CsInVBr6 (P312, No. 149) by HSE06 => size of the largest magnetic moment inside any vanadium atomic sphere 2.57 μB
diamond-cubic germanium, Mo_i migration, q=+1, unpaired electrons: 1 by r2SCAN (remark: The search reached its limit of time before it had tried every likely hop, so a lower path is likelier than usual; The program warned of excitonic_instability at the lowest form or on the highest hop, so an electronic state may not be the lowest; If the spin changes on the way, to 3 unpaired electrons, the barrier in r2SCAN could be as low as 0.68 eV; If the spin changes on the way, to 5 unpaired electrons, the barrier in r2SCAN in the smaller cell could be as low as 0.83 eV) => 3D migration barrier 1.00 eV
aluminum titanium zirconium bismuth oxide glass (Al0.52Ti0.26Zr0.13Bi0.09O1.695) by r²SCAN with HSE06's shift (remark: a learned potential made the glass) => calculated optical gap E_opt from Tauc extrapolation 4.295 eV, optical constant n at 633 nm 2.035
Zr5Sn3Se (P63/mcm, No. 193) by r2SCAN => phonon contribution to the Helmholtz free energy (T = 50 K) 28 meV/atom, phonon contribution to the Helmholtz free energy (T = 100 K) 24 meV/atom, phonon contribution to the Helmholtz free energy (T = 200 K) 4 meV/atom, phonon contribution to the Helmholtz free energy (T = 298 K) -27 meV/atom, phonon contribution to the Helmholtz free energy (T = 600 K) -166 meV/atom, phonon contribution to the Helmholtz free energy (T = 1000 K) -411 meV/atom